Calculated properties

Calculations on tetragonal lanthanum titanium aluminum oxide (LaTiAl<sub>2</sub>O<sub>6</sub>) (I-42m, tetragonal) with MACE-MPA-0+D3(BJ) (machine-learned potential) yield a unit cell volume (20 atoms) of 200.6 Å³.

With PET-OMat-S (machine-learned potential), we obtain for tetragonal Fe<sub>2</sub>Pt<sub>5</sub>Ni<sub>3</sub> intermetallic (P4/mmm, tetragonal) a volume of the conventional unit cell of 135.8 Å³ and a number of atoms in the cell of 10.

With SCAN, we obtain for orthorhombic BiSeI (Pnma, orthorhombic) a unit cell volume of 414.0 Å³, a number of formula units Z of 4 and a volume per atom of 34.50 Å³.

With PBEsol, we obtain for monoclinic magnesium copper aluminum telluride (MgCuAlTe<sub>3</sub>) (Cm, monoclinic) a unit cell volume of 346.9 Å³ and a number of atoms in the cell of 12.

Calculations on cubic thallium chloride (TlCl) (Fm-3m, cubic) with AM05 yield a unit cell volume of 259.3 Å³ and a number of formula units Z of 4.

With HSE06, we obtain for B2O3 (R32) a volume of the unit cell (hexagonal axes) of 684.9 Å³ and a number of formula units Z of 9.

With HSE06, we obtain for YB (Cmcm) a conventional cell volume (Z = 4) of 147.1 Å³ and a volume per atom of 18.39 Å³.

With PBEsol, we obtain for tetragonal gold silicide (Au<sub>4</sub>Si) (I-42m, tetragonal) a unit cell volume (Z = 2) of 175.4 Å³ and a volume per atom of 17.54 Å³.

With r²SCAN, we obtain for monoclinic Y<sub>5</sub>Ir<sub>2</sub> intermetallic (C2/c, monoclinic) a conventional cell volume of 739.2 Å³ and a number of formula units Z of 4.

Calculations on omega-Hf with PET-OMat-S (machine-learned potential) yield a cell volume V of 66.77 Å³ and a number of atoms in the cell of 3.

Calculations on orthorhombic Mn<sub>3</sub>CoNi<sub>4</sub> intermetallic (Cmmm, orthorhombic) with MACE-MPA-0 (machine-learned potential) (remark: doubtful: it relaxed to a cell whose proportions differ from the given one's by over 8%) yield a unit cell volume (16 atoms) of 186.8 Å³ and a volume per atom of 11.67 Å³.

Calculations on monoclinic titanium tantalum vanadium sulfide (TiTa<sub>2</sub>VS<sub>8</sub>) (P2/m, monoclinic) with BEEF-vdW yield a volume of the unit cell of 250.5 Å³, a number of atoms in the cell of 12 and a volume per atom of 20.87 Å³.

With r²SCAN, we obtain for tetragonal Cs<sub>2</sub>In<sub>3</sub> intermetallic (I4/mmm, tetragonal) a volume of the conventional unit cell of 815.0 Å³ and a number of formula units Z of 4.

With PBEsol, we obtain for hexagonal hafnium silicide (Hf<sub>5</sub>Si<sub>3</sub>) (P6<sub>3</sub>/mcm, hexagonal) a volume of the conventional unit cell of 288.0 Å³ and a number of atoms in the cell of 16.

Calculations on Ta6Zn2GaAl3 (C2) with BEEF-vdW yield a unit cell volume of 398.7 Å³ and a number of atoms in the cell of 24.

Calculations on trigonal indium aluminum nitride (InAl<sub>3</sub>N<sub>4</sub>) (P3m1, trigonal) with CHGNet 0.3.0 (machine-learned potential) yield a unit-cell volume (8 atoms) of 95.56 Å³ and a volume per atom of 11.94 Å³.

Calculations on monoclinic calcium neptunium nitride (Ca<sub>5</sub>NpN<sub>5</sub>) (C2/m, monoclinic) with r²SCAN yield a cell volume (22 atoms) of 353.5 Å³ and a volume per atom of 16.07 Å³.

Calculations on In3Ga2AlP2As4 (P1) with PBEsol+D3(BJ) yield a unit cell volume of 285.0 Å³, a number of atoms in the cell of 12 and a volume per atom of 23.75 Å³.

With PET-OMat-S (machine-learned potential), we obtain for monoclinic rubidium gold hafnium telluride (Rb<sub>2</sub>Au<sub>2</sub>HfTe<sub>4</sub>) (C2/m, monoclinic) a cell volume V (18 atoms) of 582.7 Å³.

With r2SCAN+rVV10, we obtain for hexagonal niobium molybdenum telluride (NbMoTe<sub>4</sub>) (P-6m2, hexagonal) a unit cell volume (Z = 1) of 161.5 Å³ and a volume per atom of 26.92 Å³.

Calculations on rhombohedral BiFeB<sub>2</sub>O<sub>6</sub> (R-3, rhombohedral) with r2SCAN+U yield a volume of the conventional unit cell (hexagonal axes, Z = 3) of 325.5 Å³ and a volume per atom of 10.85 Å³.

Calculations on tetragonal Nb<sub>2</sub>VZn intermetallic (P4/mmm, tetragonal) with r2SCAN+rVV10 yield a conventional cell volume of 62.79 Å³, a number of atoms in the cell of 4 and a volume per atom of 15.70 Å³.

With PBEsol, we obtain for triclinic AgCuTlCsBr<sub>3</sub>Cl (P1, triclinic) a unit-cell volume of 266.1 Å³ and a number of formula units Z of 1.

With PET-OMAD-S (machine-learned potential), we obtain for rhombohedral Mg<sub>2</sub>STe (R3m, rhombohedral) a unit cell volume (hexagonal axes) of 660.8 Å³, a number of formula units Z of 6 and a volume per atom of 27.53 Å³.